{"formula": "Y4InAlO", "sg": "Cmcm", "xc": "DFT (r2SCAN)", "ρλ along the worst axis [×10⁻¹⁶ Ω m²]": 92.7}